- K2Se4SiZn (I-42m): DFT (r2SCAN) cell volume 415.0 Å³, number of atoms in the cell 16
- GaSBr (Pmmn): SevenNet-0+D3(BJ) (machine-learned potential) conventional cell volume (6 atoms) 140.8 Å³
- BaLaNa3O4 (C2/m): DFT (r2SCAN) cell volume V 627.1 Å³, number of formula units Z 4, volume per atom 17.42 Å³
- AlIn2N2P (P3m1): DFT (r2SCAN) unit cell volume 99.66 Å³, number of atoms in the cell 6
- BrCdCl2Cs (P4/mmm): DFT-PBEsol conventional cell volume 148.3 Å³, number of formula units Z 1
- SrLaO2(O2) (Cm): DFT (r2SCAN) volume of the conventional unit cell (12 atoms) 199.0 Å³
- BrCl3VZn (Pmc2_1): r2SCAN+U conventional cell volume (Z = 2) 309.8 Å³
- ReS4W (P-6m2): DFT (LDA) volume of the conventional unit cell (6 atoms) 100.7 Å³
- Ga3TiW2 (Cmmm): DFT (r2SCAN) conventional cell volume (12 atoms) 183.1 Å³
- Mg5Te4S (Immm): DFT (r2SCAN) unit cell volume (20 atoms) 491.0 Å³
- CuS (P42/mmc): DFT-PBEsol unit cell volume 69.72 Å³, number of formula units Z 2, volume per atom 17.43 Å³
- Bi2LaLi3O12Te2 (I4_1/acd): DFT (r2SCAN) volume of the unit cell (Z = 8) 2019 Å³